wurtzite MgS | r²SCAN | net magnetic moment per formula unit: 0.00 μB
Ba3Sc2N4 [#15] | r²SCAN | total magnetic moment: 0.00 μB/formula unit
Fe5Sn [#123] | r²SCAN (remark: another spin order may be lower) | total spin moment: 13.33 μB/formula unit
TiCoGa [#160] | r²SCAN | total spin moment: 0.00 μB per formula unit
Ti2Co3Cu [#166] | GGA-PBEsol (remark: another spin order may be lower) | magnetic moment: 1.09 μB/formula unit
WCo4Al5 [P4/mmm] | r2SCAN+rVV10 (remark: another spin order may be lower) | magnetic moment per formula unit: 1.03 μB
W2O3N2 [#59] | r²SCAN | total spin moment: 0.00 μB/formula unit
KFe(SO5)(SO4) [P21/m] | r2SCAN+U | net magnetic moment per formula unit: 0.00 μB
MnAl [#221] | r²SCAN (remark: another spin order may be lower) | total spin moment per formula unit: 3.30 μB
YMgMn4 [F-43m] | r²SCAN | total spin moment per formula unit: 0.00 μB
La5S4Br [#166] | rev-vdW-DF2 | magnetic moment per formula unit: 0.00 μB
Na2CaCoF6 [P21/c] | r2SCAN+U | magnetic moment: 3.0 μB/formula unit
CoAuO2 [#194] | r²SCAN | magnetic moment per formula unit: 0.00 μB
Ca2BiO2(AsO4) [#36] | r2SCAN0 | net magnetic moment per formula unit: 0.00 μB
IrIn3 [#136] | r²SCAN | net moment: 0.00 μB per formula unit
PdAuSb2 [#164] | r²SCAN | total spin moment: 0.00 μB per formula unit